Computed values

zinc-blende AlAs [F-43m], Si on Al's site next to a vacancy of As; r²SCAN (remark: Si_Al–v_As can rearrange into a lower defect); association energy (isolated defects minus complex) for (Si_Al–Va_As) (q = +2) from Si_Al (q = +1) + Va_As (q = +1) -0.09 eV; association energy (isolated defects minus complex) for (Si_Al–Va_As) (q = 0) from Si_Al (q = +1) + Va_As (q = -1) 0.76 eV
beta-silicon nitride [P6_3/m, hexagonal], complex formed by boron substituting for silicon and silicon on the nitrogen site (B_Si–Si_N); HSE (remark: B_Si–Si_N(-2) can rearrange into a lower defect; B_Si–Si_N can rearrange into a lower defect); association energy (isolated defects minus complex) for n-type limit, EF = Ec 0.21 eV
anatase TiO2 [I41/amd], Al on Ti's site next to Y on Ti's site; r²SCAN; association energy (isolated defects minus complex) for (Al_Ti–Y_Ti) (q = -2) from Al_Ti (q = -1) + Y_Ti (q = -1) 0.02 eV
monoclinic ZrO2 [P21/c], Si on Zr's site next to interstitial O; r²SCAN; association energy (isolated defects minus complex) for (Si_Zr–O_i) (q = +1) from Si_Zr (q = 0) + O_i (q = +1) 0.96 eV; association energy (isolated defects minus complex) for (Si_Zr–O_i) (q = 0) from Si_Zr (q = 0) + O_i (q = 0) 0.66 eV; association energy (isolated defects minus complex) for (Si_Zr–O_i) (q = -2) from Si_Zr (q = 0) + O_i (q = -2) 0.93 eV
fluorite calcium fluoride, complex formed by lanthanum substituting for calcium and a hydrogen interstitial (La_Ca–H_i); PBE0 (remark: the host may rearrange around La_Ca–H_i(-2); the host may rearrange around La_Ca(-1)); association energy (isolated defects minus complex) for (La_Ca–H_i) (q = -2) from La_Ca (q = -1) + H_i (q = -1) 0.10 eV
monoclinic hafnia, complex formed by carbon substituting for oxygen and a vacant oxygen site (C_O–Va_O); r²SCAN (remark: C_O–v_O(+6) may not be converged); association energy (isolated defects minus complex) for (C_O–Va_O) (q = +6) from C_O (q = +4) + Va_O (q = +2) -0.59 eV
zinc-blende indium phosphide, complex formed by sulfur substituting for phosphorus and selenium substituting for phosphorus (S_P–Se_P); r²SCAN; association energy (isolated defects minus complex) for (S_P–Se_P) (q = +2) from S_P (q = +1) + Se_P (q = +1) -0.28 eV
quartz (silica) [P3_221, trigonal], complex formed by aluminum substituting for silicon and magnesium substituting for silicon (Al_Si–Mg_Si); r²SCAN (remark: the host may rearrange around Al_Si–Mg_Si(0); the host may rearrange around Mg_Si(0)); association energy (isolated defects minus complex) for (Al_Si–Mg_Si) (q = 0) from Al_Si (q = 0) + Mg_Si (q = 0) 1.21 eV
HZO [Pc, monoclinic], complex formed by magnesium substituting for hafnium and magnesium substituting for hafnium (Mg_Hf–Mg_Hf), an ordered alloy; HSE (remark: the host may rearrange around Mg_Hf–Mg_Hf(-2)); association energy (isolated defects minus complex) for (Mg_Hf–Mg_Hf) (q = -2) from Mg_Hf (q = -1) + Mg_Hf (q = -1) 1.29 eV
monoclinic gallium(III) oxide, complex formed by indium substituting for gallium and silicon substituting for gallium (In_Ga–Si_Ga); PBE0; association energy (isolated defects minus complex) for (In_Ga–Si_Ga) (q = +1) from In_Ga (q = 0) + Si_Ga (q = +1) 0.08 eV
4H-SiC [P63mc], P on Si's site next to S on C's site; r²SCAN; association energy (isolated defects minus complex) for (P_Si–S_C) (q = +3) from P_Si (q = +1) + S_C (q = +2) -1.34 eV; association energy (isolated defects minus complex) for (P_Si–S_C) (q = +2) from P_Si (q = +1) + S_C (q = +1) -0.16 eV; association energy (isolated defects minus complex) for (P_Si–S_C) (q = +1) from P_Si (q = +1) + S_C (q = 0) 1.15 eV
diamond cubic silicon, complex formed by a germanium substitutional and a nitrogen substitutional (Ge_Si–N_Si); r²SCAN; association energy (isolated defects minus complex) for (Ge_Si–N_Si) (q = +1) from Ge_Si (q = 0) + N_Si (q = +1) 0.02 eV; association energy (isolated defects minus complex) for (Ge_Si–N_Si) (q = 0) from Ge_Si (q = 0) + N_Si (q = 0) 0.15 eV; association energy (isolated defects minus complex) for (Ge_Si–N_Si) (q = -1) from Ge_Si (q = 0) + N_Si (q = -1) 0.21 eV